compound  space group  method  result
MgNb2Ru3  P4/mmm, no. 123  r2SCAN+rVV10  volume of the conventional unit cell (Z = 1) 93.05 Å³; volume per atom 15.51 Å³
Sc4TiO8  C2/m, no. 12  DFT (PBEsol)  volume of the conventional unit cell (26 atoms) 312.4 Å³; volume per atom 12.01 Å³
MgZnO2  R-3m, no. 166  DFT (PBEsol)  volume of the conventional unit cell (hexagonal axes) 228.7 Å³; number of formula units Z 6
In3GaAsSb3  Pm, no. 6  DFT (PBEsol)  volume of the conventional unit cell 251.1 Å³; number of atoms in the cell 8
Cs3ScTe3  P-1, no. 2  r2SCAN+rVV10  volume of the conventional unit cell 657.0 Å³; number of formula units Z 2; volume per atom 46.93 Å³
GaP  -  DFT (PBEsol)  volume of the conventional unit cell (8 atoms) 160.6 Å³
HfTa4MoSi4  P4/m, no. 83  DFT (PBEsol)  volume of the conventional unit cell (Z = 1) 155.3 Å³
RuCu4Ni4  I4/mmm, no. 139  HSE06 hybrid DFT  volume of the conventional unit cell (18 atoms) 216.1 Å³; volume per atom 12.00 Å³
β-MoB2  R-3m  r2SCAN meta-GGA  volume of the conventional unit cell (hexagonal axes, 18 atoms) 164.2 Å³; volume per atom 9.120 Å³
Al2PSb  R3m, no. 160  PET-OMAD-S (machine-learned potential)  volume of the conventional unit cell (hexagonal axes, 12 atoms) 293.8 Å³
Li2HCl  P4/mmm, no. 123  PET-OMAD-S (machine-learned potential)  volume of the conventional unit cell (Z = 1) 53.86 Å³
Mo2AlC MAX phase  -  HSE06 hybrid DFT  volume of the conventional unit cell 104.2 Å³; number of atoms in the cell 8